DFT results

formula; symmetry; theory; unit-cell volume [Å³]; number of atoms in the cell
InGa4BN6; P3m1; MACE-MPA-0 (machine-learned potential); 136.2; 12